Calculated properties

We ran r2SCAN on BaMg3Ag2 (C2/m) and found that its convex hull distance ΔE_hull is 33 meV atom⁻¹, its E_coh is 2.32 eV atom⁻¹, its density of states at the Fermi level is 0.50 per eV per atom, its bare linear specific-heat coefficient γb is 7.02 mJ/(mol K²) and its density is 4.46 g cm⁻³. We ran r2SCAN on Co3RuIr3 (P63/m, No. 176) and found that its convex hull distance ΔE_hull is 107 meV atom⁻¹, its E_coh is 5.89 eV atom⁻¹, its density of states at the Fermi level is 1.01 per eV per atom, its bare linear specific-heat coefficient γb is 16.73 mJ/(mol K²), its density is 15.7 g cm⁻³ and its E_form (SOC) is 0.077 eV atom⁻¹. We ran r2SCAN on NbCrB4 (Immm, No. 71) and found that its convex hull distance ΔE_hull is 48 meV atom⁻¹, its E_coh is 6.30 eV atom⁻¹, its density of states at the Fermi level is 0.27 per eV per atom, its bare linear specific-heat coefficient γb is 3.78 mJ/(mol K²) and its density is 5.97 g cm⁻³. We ran r2SCAN on CuV4Se8 (F-43m, No. 216) and found that its convex hull distance ΔE_hull is 9 meV atom⁻¹, its E_coh is 4.12 eV atom⁻¹, its density of states at the Fermi level is 0.57 per eV per atom, its bare linear specific-heat coefficient γb is 17.4 mJ/(mol K²) and its density is 5.66 g cm⁻³. When HSeF (P1) is calculated with r2SCAN+rVV10, the convex hull distance ΔE_hull is 88 meV atom⁻¹, the E_coh is 3.01 eV atom⁻¹, the density of states at the Fermi level is 0.003 per eV per atom, the bare linear specific-heat coefficient γb is 0.018 mJ/(mol K²) and the density is 3.61 g cm⁻³. We ran r2SCAN on Ag4Zn7Ga (P-3m1, No. 164) and found that its convex hull distance ΔE_hull is 55 meV atom⁻¹, its E_coh is 2.04 eV atom⁻¹, its density of states at the Fermi level is 0.27 per eV per atom, its bare linear specific-heat coefficient γb is 7.8 mJ/(mol K²) and its density is 8.55 g cm⁻³. When Pd5IrSe12 (C2/m) is calculated with r2SCAN+rVV10, the convex hull distance ΔE_hull is 23 meV atom⁻¹, the E_coh is 3.77 eV atom⁻¹, the density of states at the Fermi level is 0.22 per eV per atom, the bare linear specific-heat coefficient γb is 9.4 mJ/(mol K²), the density is 7.39 g cm⁻³ and the E_form (SOC) is -0.315 eV atom⁻¹. When La5Si3P (P63/mcm, No. 193) is calculated with r2SCAN, the convex hull distance ΔE_hull is 98 meV atom⁻¹, the E_coh is 5.02 eV atom⁻¹, the density of states at the Fermi level is 0.06 per eV per atom, the bare linear specific-heat coefficient γb is 1.26 mJ/(mol K²) and the density is 5.16 g cm⁻³. When ordered SrIn3.5Ga0.5 (P-4m2, No. 115) is calculated with r2SCAN, the convex hull distance ΔE_hull is 21 meV atom⁻¹, the E_coh is 2.72 eV atom⁻¹, the density of states at the Fermi level is 0.22 per eV per atom, the bare linear specific-heat coefficient γb is 2.60 mJ/(mol K²) and the density is 6.14 g cm⁻³. We ran r2SCAN on CaOsSi (P4/nmm, No. 129) and found that its convex hull distance ΔE_hull is 0.0 meV atom⁻¹, its E_coh is 5.50 eV atom⁻¹, its density of states at the Fermi level is 0.38 per eV per atom, its bare linear specific-heat coefficient γb is 2.64 mJ/(mol K²), its density is 7.07 g cm⁻³ and its E_form (SOC) is -0.520 eV atom⁻¹. We ran r2SCAN on Ni5SiAs (P4/mmm, No. 123) and found that its convex hull distance ΔE_hull is 15 meV atom⁻¹, its E_coh is 4.74 eV atom⁻¹, its density of states at the Fermi level is 0.56 per eV per atom, its bare linear specific-heat coefficient γb is 9.31 mJ/(mol K²) and its density is 8.13 g cm⁻³. We ran r2SCAN on La2GaSi3 (Pmm2, No. 25) and found that its convex hull distance ΔE_hull is 27 meV atom⁻¹, its E_coh is 4.85 eV atom⁻¹, its density of states at the Fermi level is 0.55 per eV per atom, its bare linear specific-heat coefficient γb is 7.74 mJ/(mol K²) and its density is 5.41 g cm⁻³. When CuPd5Se8 (F-43m, No. 216) is calculated with r2SCAN, the convex hull distance ΔE_hull is 21 meV atom⁻¹, the E_coh is 3.50 eV atom⁻¹, the density of states at the Fermi level is 0.50 per eV per atom, the bare linear specific-heat coefficient γb is 16.4 mJ/(mol K²) and the density is 7.03 g cm⁻³. We ran r2SCAN on TiCoRuGe (F-43m, No. 216) and found that its convex hull distance ΔE_hull is 86 meV atom⁻¹, its E_coh is 5.44 eV atom⁻¹, its density of states at the Fermi level is 0.34 per eV per atom, its bare linear specific-heat coefficient γb is 3.24 mJ/(mol K²) and its density is 8.85 g cm⁻³. We ran r2SCAN on LaAgZn3 (Cmcm) and found that its convex hull distance ΔE_hull is 24 meV atom⁻¹, its E_coh is 2.56 eV atom⁻¹, its density of states at the Fermi level is 0.76 per eV per atom, its bare linear specific-heat coefficient γb is 8.95 mJ/(mol K²) and its density is 7.30 g cm⁻³. When La2BC2 (C2/m) is calculated with r2SCAN, the convex hull distance ΔE_hull is 0.0 meV atom⁻¹, the E_coh is 6.29 eV atom⁻¹, the density of states at the Fermi level is 0.27 per eV per atom, the bare linear specific-heat coefficient γb is 3.20 mJ/(mol K²) and the density is 5.99 g cm⁻³. When Cu2RhGe (Fmmm, No. 69) is calculated with r2SCAN, the convex hull distance ΔE_hull is 109 meV atom⁻¹, the E_coh is 4.45 eV atom⁻¹, the density of states at the Fermi level is 0.52 per eV per atom, the bare linear specific-heat coefficient γb is 4.92 mJ/(mol K²) and the density is 9.81 g cm⁻³. When Na2ZnGe (Cmcm, No. 63) is calculated with r2SCAN, the convex hull distance ΔE_hull is 0.0 meV atom⁻¹, the E_coh is 2.08 eV atom⁻¹, the density of states at the Fermi level is 0.06 per eV per atom, the bare linear specific-heat coefficient γb is 0.56 mJ/(mol K²) and the density is 3.33 g cm⁻³. When Ca4PdPt2 (R-3m, No. 166) is calculated with r2SCAN, the convex hull distance ΔE_hull is 6 meV atom⁻¹, the E_coh is 4.23 eV atom⁻¹, the density of states at the Fermi level is 0.31 per eV per atom, the bare linear specific-heat coefficient γb is 5.18 mJ/(mol K²), the density is 6.52 g cm⁻³ and the E_form (SOC) is -0.800 eV atom⁻¹. When RbYbInSe3 (Cmcm, No. 63) is calculated with r2SCAN+rVV10, the convex hull distance ΔE_hull is 65 meV atom⁻¹, the E_coh is 3.76 eV atom⁻¹, the density of states at the Fermi level is 0.53 per eV per atom, the bare linear specific-heat coefficient γb is 7.56 mJ/(mol K²), the density is 5.54 g cm⁻³ and the E_form (SOC) is -1.446 eV atom⁻¹. We ran r2SCAN on Mg6Ag2Ga (Immm, No. 71) and found that its convex hull distance ΔE_hull is 55 meV atom⁻¹, its E_coh is 2.20 eV atom⁻¹, its density of states at the Fermi level is 0.31 per eV per atom, its bare linear specific-heat coefficient γb is 6.57 mJ/(mol K²) and its density is 3.89 g cm⁻³. When Ag5Au6Zn (C2/m, No. 12) is calculated with r2SCAN, the convex hull distance ΔE_hull is 42 meV atom⁻¹, the E_coh is 3.09 eV atom⁻¹, the density of states at the Fermi level is 0.29 per eV per atom, the bare linear specific-heat coefficient γb is 8.2 mJ/(mol K²), the density is 14.41 g cm⁻³ and the E_form (SOC) is -0.067 eV atom⁻¹. When ScTi2 (P-62m, No. 189) is calculated with r2SCAN, the convex hull distance ΔE_hull is 81 meV atom⁻¹, the E_coh is 4.38 eV atom⁻¹, the density of states at the Fermi level is 0.69 per eV per atom, the bare linear specific-heat coefficient γb is 4.89 mJ/(mol K²) and the density is 3.96 g cm⁻³. When HfCrSb4 (Cm, No. 8) is calculated with r2SCAN, the convex hull distance ΔE_hull is 125 meV atom⁻¹, the E_coh is 3.50 eV atom⁻¹, the density of states at the Fermi level is 0.48 per eV per atom, the bare linear specific-heat coefficient γb is 6.78 mJ/(mol K²), the density is 8.25 g cm⁻³ and the E_form (SOC) is -0.161 eV atom⁻¹.